Computed values

We ran DFT-r2SCAN on CaAgZnGe2 [I-4m2] and found that its wavelength (dip in reflectance) is 600 nm and its reflectance (dip in reflectance) is 43 %.